{"compound": "B1 F1 H4 N1 O4 P1", "space_group": "P2_13, No. 198", "system": "holes", "method": "r2SCAN with spin–orbit coupling", "remark": "The holes are so heavy that they may hop rather than move in bands, which the calculation assumes", "Seebeck coefficient α for a doping density of 1e+18/cm³ at 900 K [μV/K]": 866, "Seebeck coefficient α for a doping density of 1e+19/cm³ at 900 K [μV/K]": 667, "Seebeck coefficient α for a doping density of 1e+20/cm³ at 900 K [μV/K]": 469, "Seebeck coefficient α for a doping density of 1e+21/cm³ at 900 K [μV/K]": 269}
{"compound": "monoclinic BaBiO3", "space_group": "C2/m, No. 12", "system": "holes", "method": "r2SCAN with spin–orbit coupling", "remark": "The undoped crystal's own electrons and holes change the coefficient by 10 μV/K or more up to 10¹⁸ per cm³ at 300 K, up to 10²⁰ at 600 K and up to 10²⁰ at 900 K, and the second set's often at heavier doping and lower temperature too. Those values, of which some even have their sign reversed, hang on the gap, and on giving electrons and holes the same relaxation time. r2SCAN usually makes a gap too narrow. HSE06 gives these bands a gap of 0.59 eV", "Seebeck coefficient α for a doping density of 1e+18/cm³ at 900 K [μV/K]": -54, "Seebeck coefficient α for a doping density of 1e+19/cm³ at 900 K [μV/K]": -22, "Seebeck coefficient α for a doping density of 1e+20/cm³ at 900 K [μV/K]": 204, "Seebeck coefficient α for a doping density of 1e+21/cm³ at 900 K [μV/K]": 133}
{"compound": "Al2MoO6 (aluminum molybdenum oxide)", "space_group": "P4_2/mnm, No. 136", "system": "holes", "method": "HSE06 with spin–orbit coupling", "Seebeck coefficient α for a doping density of 1e+18/cm³ at 900 K [μV/K]": 700, "Seebeck coefficient α for a doping density of 1e+19/cm³ at 900 K [μV/K]": 502, "Seebeck coefficient α for a doping density of 1e+20/cm³ at 900 K [μV/K]": 306, "Seebeck coefficient α for a doping density of 1e+21/cm³ at 900 K [μV/K]": 129}
{"compound": "CaCl2·2H2O", "space_group": "Pbcn", "system": "holes", "method": "r2SCAN with spin–orbit coupling", "Seebeck coefficient α for a doping density of 1e+18/cm³ at 900 K [μV/K]": 832, "Seebeck coefficient α for a doping density of 1e+19/cm³ at 900 K [μV/K]": 633, "Seebeck coefficient α for a doping density of 1e+20/cm³ at 900 K [μV/K]": 434, "Seebeck coefficient α for a doping density of 1e+21/cm³ at 900 K [μV/K]": 232}